First-principles data

Ta2Pd3Se8 (space group Pbam), point defect V_Ta
functional: DFT-HSE06
(+/0) charge transition level above the VBM: 0.64 eV
(+/0) charge transition level below the CBM: 0.60 eV
(0/-) charge transition level above the VBM: 0.81 eV
(0/-) charge transition level below the CBM: 0.43 eV

AgMg2GaTe4 (space group I-42m), Te vacancy
functional: DD-RSH-CAM
(2+/0) charge transition level above the VBM: 1.08 eV
(2+/0) charge transition level below the CBM: 1.59 eV

C17H17ClN2O3 (space group P-1), point defect V_O, site 2i at 0.36 0.1 0.65
functional: r²SCAN+rVV10 with HSE06 band edges
remark: Its formation energy is below zero at every Fermi level, so either the crystal takes up this defect in bulk, or a competing phase that would limit it isn't listed
(0/-) charge transition level above the VBM: 2.90 eV
(0/-) charge transition level below the CBM: 0.58 eV
(-/2-) charge transition level above the VBM: 3.45 eV
(-/2-) charge transition level below the CBM: 0.03 eV

ordered Mg0.25Cd0.75Te (space group Amm2), point defect V_Te, site 2b at 0.5 0 0.62
functional: DFT-HSE06
remark: further charges may be stable
(2+/0) charge transition level above the VBM: 1.11 eV
(2+/0) charge transition level below the CBM: 0.80 eV